Pb<sub>2</sub>HfTiO<sub>6</sub> [I4/m, no. 87], +1.6% biaxial strain in the (001) plane, other dimensions held; DFT-HSE06; theoretical direct band gap 3.685 eV